[HSE06 hybrid DFT] perovskite DyRhO3 (remark: 4f levels left out): calculated band gap = 2.65 eV